SevenNet-l3i5 (machine-learned potential) gives Pd4GePb (P-6m2) a cell volume of 101.7 Å³ and a number of atoms in the cell of 6.
DFT (r2SCAN) predicts that the Ta-Cr-Ru compound Ta$_{2}$CrRu (P4/mmm) has a unit cell volume (4 atoms) of 60.48 Å³.
r2SCAN+U gives BaLaNiCoO6 (R-3) a cell volume V (hexagonal axes) of 729.6 Å³ and a number of atoms in the cell of 60.
DFT (r2SCAN) predicts that the Ti-Pb compound TiPb (Cmcm) has a cell volume of 175.5 Å³ and a number of atoms in the cell of 8.
DFT (r2SCAN) gives Ta8B11 (Imm2) a unit cell volume of 393.7 Å³ and a number of formula units Z of 2.
DFT (r2SCAN) gives cobalt gallium boride (Co$_{10}$GaB$_{3}$) (Fm$\bar{3}$m) a cell volume of 1111 Å³, a number of atoms in the cell of 112 and a volume per atom of 9.920 Å³.
DFT-PBEsol gives Ge$_{2}$Si$_{7}$C (Cm) a unit-cell volume of 373.7 Å³ and a number of formula units Z of 2.
HISS gives Al2Ge2Se3S (Fmm2) a unit cell volume of 724.2 Å³, a number of formula units Z of 4 and a volume per atom of 22.63 Å³.